First-principles data

MnScInTe₃ [P2₁/m, no. 11]
functional: r²SCAN+rVV10
mean Bader charge (Mn): 0.85 e
mean Bader charge (Sc): 1.68 e
mean Bader charge (In): 0.58 e
mean Bader charge (Te): -1.04 e

C₁₀H₁₄O₂ [P2₁, no. 4]
functional: r²SCAN+rVV10
mean Bader charge (C): 0.09 e
mean Bader charge (H): 0.11 e
mean Bader charge (O): -1.22 e

Sc₆IrSe₂ [P-62m, no. 189]
functional: r²SCAN
mean Bader charge (Sc): 1.24 e
mean Bader charge (Ir): -3.80 e
mean Bader charge (Se): -1.82 e

CaAu(SeO₃)₂ [C2/c, no. 15]
functional: r²SCAN
mean Bader charge (Ca): 1.68 e
mean Bader charge (Au): 0.88 e
mean Bader charge (Se): 2.03 e
mean Bader charge (O): -1.10 e

C₁₀H₆B₂N₄F₄ [C2/m, no. 12]
functional: r²SCAN+rVV10
mean Bader charge (B): 2.44 e
mean Bader charge (N): -1.05 e
mean Bader charge (F): -0.86 e

PdC₁₀N₂H₈Br₂Cl₂ [P-1, no. 2]
functional: r²SCAN+rVV10
mean Bader charge (N): -1.28 e
mean Bader charge (H): 0.12 e
mean Bader charge (Pd): 0.74 e
mean Bader charge (C): 0.20 e
mean Bader charge (Br): -0.03 e
mean Bader charge (Cl): -0.56 e

K₄TlAt₅ [I4/mmm, no. 139]
functional: r²SCAN+rVV10
mean Bader charge (K): 0.81 e
mean Bader charge (Tl): 0.53 e
mean Bader charge (At): -0.76 e

Co₂TaSe₃ [P2₁/m, no. 11]
functional: r²SCAN+rVV10
mean Bader charge (Co): 0.26 e
mean Bader charge (Ta): 1.59 e
mean Bader charge (Se): -0.70 e

ordered InBr₀.₆Cl₀.₄ [C2/m, no. 12]
functional: r²SCAN+rVV10
mean Bader charge (In): 0.74 e
mean Bader charge (Br): -0.71 e
mean Bader charge (Cl): -0.78 e

TiNb₂Pd [F-43m, no. 216]
functional: r²SCAN
mean Bader charge (Ti): 1.18 e
mean Bader charge (Nb): 0.16 e
mean Bader charge (Pd): -1.49 e

SrCo₂Ga₂ [I4/mmm, no. 139]
functional: r²SCAN
mean Bader charge (Sr): 1.38 e
mean Bader charge (Co): -0.34 e
mean Bader charge (Ga): -0.35 e

AlSnAsO₆ [P-31c, no. 163]
functional: r²SCAN
mean Bader charge (Al): 2.59 e
mean Bader charge (Sn): 2.66 e
mean Bader charge (As): 2.93 e
mean Bader charge (O): -1.36 e

Ca₂HfZrN₄ [P2/m, no. 10]
functional: r²SCAN
mean Bader charge (Ca): 1.43 e
mean Bader charge (Hf): 2.37 e
mean Bader charge (Zr): 2.32 e
mean Bader charge (N): -1.89 e

Ba₃Ti₄Ta₄O₂₁ [C2/c, no. 15]
functional: r²SCAN
mean Bader charge (Ba): 1.67 e
mean Bader charge (Ti): 2.35 e
mean Bader charge (Ta): 3.04 e
mean Bader charge (O): -1.27 e

Au₃In₂Si [Cmcm, no. 63]
functional: r²SCAN
mean Bader charge (Au): -0.71 e
mean Bader charge (In): 0.71 e
mean Bader charge (Si): 0.72 e

Ag₅Zn₂Ga₄ [C2/m, no. 12]
functional: r²SCAN
mean Bader charge (Ag): -0.18 e
mean Bader charge (Zn): 0.20 e
mean Bader charge (Ga): 0.12 e

LaF₃ [Pnma, no. 62]
functional: r²SCAN
mean Bader charge (La): 2.41 e
mean Bader charge (F): -0.80 e

LaVFe₁₁ [Imm2, no. 44]
functional: r²SCAN
mean Bader charge (La): 1.37 e
mean Bader charge (V): 0.84 e
mean Bader charge (Fe): -0.20 e

Ca₄MgGa₂ [R-3m, no. 166]
functional: r²SCAN
mean Bader charge (Ca): 1.25 e
mean Bader charge (Mg): 0.33 e
mean Bader charge (Ga): -2.67 e

C₆H₃ClF₅N [P-1, no. 2]
functional: r²SCAN+rVV10
mean Bader charge (C): 0.62 e
mean Bader charge (H): 0.51 e
mean Bader charge (N): -1.20 e
mean Bader charge (Cl): -0.72 e
mean Bader charge (F): -0.66 e

Ra₂GeTe₂Se₂ [P2₁/m, no. 11]
functional: r²SCAN+rVV10
mean Bader charge (Ra): 1.49 e
mean Bader charge (Ge): 0.72 e
mean Bader charge (Te): -0.86 e
mean Bader charge (Se): -0.99 e

Ca₃Mg₂Cu₂Sb₄ [P-3m1, no. 164]
functional: r²SCAN+rVV10
mean Bader charge (Ca): 1.43 e
mean Bader charge (Mg): 1.56 e
mean Bader charge (Cu): -0.24 e
mean Bader charge (Sb): -1.73 e

SrMnAgP [P4/nmm, no. 129]
functional: r²SCAN
mean Bader charge (Sr): 1.40 e
mean Bader charge (Mn): 0.74 e
mean Bader charge (Ag): -0.52 e
mean Bader charge (P): -1.62 e

Ni₁₃Al₄Sb₂Si₂O₂₈ [C2/m, no. 12]
functional: r²SCAN+U
mean Bader charge (Ni): 1.34 e
mean Bader charge (Al): 2.57 e
mean Bader charge (Sb): 3.00 e
mean Bader charge (Si): 3.31 e
mean Bader charge (O): -1.44 e